r2SCAN gives NdPS (Pnma) (at 300 K) a cubic force at classical thermal amplitudes (% of harmonic) of 17, a 4ph percentage of the scattering rate of heat-carrying modes of 4 and a 100 × κ$_C$/(κ$_P$ + κ$_C$) of 3.

r2SCAN predicts that NiPd$_3$Si$_4$ (P2$_1$/m) (at 600 K) has a cubic force at classical thermal amplitudes (% of harmonic) of 27, a 4ph percentage of the scattering rate of heat-carrying modes of 10 and a 100 × κ$_C$/(κ$_P$ + κ$_C$) of 13.

r²SCAN+rVV10 predicts that monoclinic GeP (C2/m) (at 300 K) has a cubic force at classical thermal amplitudes (% of harmonic) of 14, a 4ph percentage of the scattering rate of heat-carrying modes of 7 and a 100 × κ$_C$/(κ$_P$ + κ$_C$) of 0.00.

r²SCAN+U predicts that CaCrO$_{12}$P$_3$Ti (R3c) (at 300 K) has a cubic force at classical thermal amplitudes (% of harmonic) of 13, a 4ph percentage of the scattering rate of heat-carrying modes of 30 and a 100 × κ$_C$/(κ$_P$ + κ$_C$) of 44.

r²SCAN+U predicts that FeGaF6 (R-3) (at 600 K) has a cubic force at classical thermal amplitudes (% of harmonic) of 27, a 4ph percentage of the scattering rate of heat-carrying modes of 17 and a 100 × κ$_C$/(κ$_P$ + κ$_C$) of 15.

r²SCAN+rVV10 gives Tm2MgSe4 (Fd-3m) (at 600 K) a cubic force at classical thermal amplitudes (% of harmonic) of 28, a 4ph percentage of the scattering rate of heat-carrying modes of 18 and a 100 × κ$_C$/(κ$_P$ + κ$_C$) of 8.

r2SCAN gives LiBeP (P4/nmm) (at 600 K) a cubic force at classical thermal amplitudes (% of harmonic) of 27, a 4ph percentage of the scattering rate of heat-carrying modes of 22 and a 100 × κ$_C$/(κ$_P$ + κ$_C$) of 10.

r2SCAN gives MgCr2S4 (Fd-3m) (at 600 K) a cubic force at classical thermal amplitudes (% of harmonic) of 22, a 4ph percentage of the scattering rate of heat-carrying modes of 9 and a 100 × κ$_C$/(κ$_P$ + κ$_C$) of 4.

r²SCAN+U gives AlO$_6$SbV (P4$_2$nm) (at 600 K) a cubic force at classical thermal amplitudes (% of harmonic) of 17, a 4ph percentage of the scattering rate of heat-carrying modes of 5 and a 100 × κ$_C$/(κ$_P$ + κ$_C$) of 8.

r2SCAN predicts that CK$_2$N$_2$ (C2/m) (at 300 K) has a cubic force at classical thermal amplitudes (% of harmonic) of 20.

r2SCAN gives SSc$_2$Si (R$\bar{3}$m) (at 600 K) a cubic force at classical thermal amplitudes (% of harmonic) of 22, a 4ph percentage of the scattering rate of heat-carrying modes of 16 and a 100 × κ$_C$/(κ$_P$ + κ$_C$) of 2.

r2SCAN gives Ca$_2$HfO$_6$Zr (P2$_1$/c) (at 600 K) a cubic force at classical thermal amplitudes (% of harmonic) of 21, a 4ph percentage of the scattering rate of heat-carrying modes of 18 and a 100 × κ$_C$/(κ$_P$ + κ$_C$) of 32.

r2SCAN gives MgO$_6$Rh$_2$Sn (R3) (at 600 K) a cubic force at classical thermal amplitudes (% of harmonic) of 19, a 4ph percentage of the scattering rate of heat-carrying modes of 5 and a 100 × κ$_C$/(κ$_P$ + κ$_C$) of 2.

r²SCAN+rVV10 predicts that Ca2LaInTe4 (P2/m) (at 300 K) has a cubic force at classical thermal amplitudes (% of harmonic) of 22, a 4ph percentage of the scattering rate of heat-carrying modes of 13 and a 100 × κ$_C$/(κ$_P$ + κ$_C$) of 4.

r2SCAN predicts that O$_3$TiTl$_2$ (Pnma) (at 300 K) has a cubic force at classical thermal amplitudes (% of harmonic) of 18, a 4ph percentage of the scattering rate of heat-carrying modes of 20 and a 100 × κ$_C$/(κ$_P$ + κ$_C$) of 25.

r2SCAN gives MnSSeZn (R3m) (at 300 K) a cubic force at classical thermal amplitudes (% of harmonic) of 22, a 4ph percentage of the scattering rate of heat-carrying modes of 16 and a 100 × κ$_C$/(κ$_P$ + κ$_C$) of 1.

r2SCAN predicts that Ca2VN3 (C2/c) (at 600 K) has a cubic force at classical thermal amplitudes (% of harmonic) of 18, a 4ph percentage of the scattering rate of heat-carrying modes of 15 and a 100 × κ$_C$/(κ$_P$ + κ$_C$) of 38.

r2SCAN predicts that Zn3Ga2Se6 (R3) (at 300 K) has a cubic force at classical thermal amplitudes (% of harmonic) of 19, a 4ph percentage of the scattering rate of heat-carrying modes of 8 and a 100 × κ$_C$/(κ$_P$ + κ$_C$) of 2.

r2SCAN predicts that Dy$_2$HfS$_5$ (Pnma) (at 300 K) has a cubic force at classical thermal amplitudes (% of harmonic) of 15, a 4ph percentage of the scattering rate of heat-carrying modes of 4 and a 100 × κ$_C$/(κ$_P$ + κ$_C$) of 8.

r²SCAN+rVV10 gives KPrSe$_4$Si (P2$_1$) (at 600 K) a cubic force at classical thermal amplitudes (% of harmonic) of 26, a 4ph percentage of the scattering rate of heat-carrying modes of 18 and a 100 × κ$_C$/(κ$_P$ + κ$_C$) of 39.

r²SCAN+rVV10 gives CsKCa2Sb2 (P4mm) (at 300 K) a cubic force at classical thermal amplitudes (% of harmonic) of 21, a 4ph percentage of the scattering rate of heat-carrying modes of 15 and a 100 × κ$_C$/(κ$_P$ + κ$_C$) of 7.

r2SCAN gives Al$_2$CaGe$_2$O$_8$ (P$\bar{3}$) (at 300 K) a cubic force at classical thermal amplitudes (% of harmonic) of 15, a 4ph percentage of the scattering rate of heat-carrying modes of 17 and a 100 × κ$_C$/(κ$_P$ + κ$_C$) of 5.

r2SCAN predicts that MoSi2-type Al$_2$Os (at 600 K) has a cubic force at classical thermal amplitudes (% of harmonic) of 15, a 4ph percentage of the scattering rate of heat-carrying modes of 6 and a 100 × κ$_C$/(κ$_P$ + κ$_C$) of 1.

r²SCAN+rVV10 gives Ba2ZnHfS5 (Cmc21) (at 300 K) a cubic force at classical thermal amplitudes (% of harmonic) of 20, a 4ph percentage of the scattering rate of heat-carrying modes of 10 and a 100 × κ$_C$/(κ$_P$ + κ$_C$) of 9.